{"compound": "La5IrIn2", "space_group": "Pbam", "method": "DFT-r2SCAN", "interband contribution to ε_2 at 0.5 eV": 75, "interband contribution to ε_2 at 0.75 eV": 48, "interband contribution to ε_2 at 1 eV": 32, "interband contribution to ε_2 at 1.25 eV": 27, "interband contribution to ε_2 at 1.5 eV": 21, "interband contribution to ε_2 at 2 eV": 17}
{"compound": "ZrCrAs", "space_group": "No. 189", "method": "DFT-r2SCAN", "interband contribution to ε_2 at 0.5 eV": 39, "interband contribution to ε_2 at 0.75 eV": 43, "interband contribution to ε_2 at 1 eV": 29, "interband contribution to ε_2 at 1.25 eV": 23, "interband contribution to ε_2 at 1.5 eV": 22, "interband contribution to ε_2 at 2 eV": 22}
{"compound": "Y4C2BiSb", "space_group": "No. 187", "method": "DFT-r2SCAN", "interband contribution to ε_2 at 0.5 eV": 23, "interband contribution to ε_2 at 0.75 eV": 22, "interband contribution to ε_2 at 1 eV": 14, "interband contribution to ε_2 at 1.25 eV": 12, "interband contribution to ε_2 at 1.5 eV": 13, "interband contribution to ε_2 at 2 eV": 13}
{"compound": "GeNbTe", "space_group": "P4/nmm", "method": "r2SCAN+rVV10", "interband contribution to ε_2 at 3 eV": 14, "interband contribution to ε_2 at 5 eV": 17}
{"compound": "Pt2AgAu", "space_group": "No. 99", "method": "DFT-r2SCAN", "interband contribution to ε_2 at 0.5 eV": 68, "interband contribution to ε_2 at 0.75 eV": 54, "interband contribution to ε_2 at 1 eV": 46, "interband contribution to ε_2 at 1.25 eV": 34, "interband contribution to ε_2 at 1.5 eV": 26, "interband contribution to ε_2 at 2 eV": 18}
{"compound": "Mg2CuIn8", "space_group": "No. 123", "method": "DFT-r2SCAN", "interband contribution to ε_2 at 0.5 eV": 159, "interband contribution to ε_2 at 0.75 eV": 99, "interband contribution to ε_2 at 1 eV": 52, "interband contribution to ε_2 at 1.25 eV": 41, "interband contribution to ε_2 at 1.5 eV": 39, "interband contribution to ε_2 at 2 eV": 18}
{"compound": "LiZrP", "space_group": "I4/mmm", "method": "DFT-r2SCAN", "interband contribution to ε_2 at 3 eV": 9.4, "interband contribution to ε_2 at 5 eV": 8.3}
{"compound": "YPdAgIn", "space_group": "F-43m", "method": "DFT-r2SCAN", "interband contribution to ε_2 at 3 eV": 8.3, "interband contribution to ε_2 at 5 eV": 8.2}
{"compound": "Ti2Ni9Al", "space_group": "No. 123", "method": "DFT-r2SCAN", "interband contribution to ε_2 at 3 eV": 19, "interband contribution to ε_2 at 5 eV": 7.5}
{"compound": "Au2InAlSe4", "space_group": "No. 82", "method": "r2SCAN+rVV10", "interband contribution to ε_2 at 0.5 eV": 2.8, "interband contribution to ε_2 at 0.75 eV": 2.7, "interband contribution to ε_2 at 1 eV": 2.7, "interband contribution to ε_2 at 1.25 eV": 2.8, "interband contribution to ε_2 at 1.5 eV": 3.1, "interband contribution to ε_2 at 2 eV": 7.9}
{"compound": "Sc4TiAs5", "space_group": "No. 87", "method": "DFT-r2SCAN", "interband contribution to ε_2 at 3 eV": 13, "interband contribution to ε_2 at 5 eV": 9.1}
{"compound": "Ca2Au3Si", "space_group": "No. 25", "method": "DFT-r2SCAN", "interband contribution to ε_2 at 0.5 eV": 17, "interband contribution to ε_2 at 0.75 eV": 14, "interband contribution to ε_2 at 1 eV": 22, "interband contribution to ε_2 at 1.25 eV": 28, "interband contribution to ε_2 at 1.5 eV": 20, "interband contribution to ε_2 at 2 eV": 10}